| Formula | Symmetry | Theory | Result |
|---|---|---|---|
| YSc2AlS6 | R3 | DFT (r2SCAN) | theoretical min. direct gap 2.49 eV |
| BaAgAuTe2 | #67 | hybrid DFT (HSE06) | theoretical min. direct gap 1.40 eV; bandgap calculated with spin–orbit coupling (SOC) 1.07 eV; theoretical minimum direct band gap with spin-orbit coupling 1.27 eV |